Formula	Symmetry	Theory	Result
MgSc₂Se₄ spinel	-	r2SCAN+rVV10	conventional cell volume 1381 Å³; number of formula units Z 8
CaGe₂MgRh₂	P3̄m1	BEEF-vdW	conventional cell volume (6 atoms) 113.0 Å³
GaLa₂Y	Cmcm	DFT (r2SCAN)	conventional cell volume 514.7 Å³; number of atoms in the cell 16
As3P	R3m	DFT-PBEsol	conventional cell volume (hexagonal axes, Z = 3) 234.7 Å³
fluorite-type SiO2	Fm-3m	DFT-PBEsol	conventional cell volume (12 atoms) 94.02 Å³; volume per atom 7.835 Å³
CuO₄Ru	P2/c	DFT (r2SCAN)	conventional cell volume 120.4 Å³; number of formula units Z 2; volume per atom 10.03 Å³
AuCaSb	P6₃mc	r2SCAN+rVV10	conventional cell volume 146.3 Å³; number of formula units Z 2
Ga₄Pd₇Y₃	C2/m	DFT (r2SCAN)	conventional cell volume (28 atoms) 496.2 Å³
B3 BeS	-	GAM	conventional cell volume 118.9 Å³; number of formula units Z 4; volume per atom 14.86 Å³
Al₂CaO₆Ti	I4̄2m	PBEsol+U	conventional cell volume (20 atoms) 191.2 Å³; volume per atom 9.562 Å³
NaAc3Pt8	R3m	DFT (r2SCAN)	conventional cell volume (hexagonal axes, 36 atoms) 732.6 Å³; volume per atom 20.35 Å³
Y3Pt7Si4	C2/m	DFT (r2SCAN)	conventional cell volume (28 atoms) 476.0 Å³; volume per atom 17.00 Å³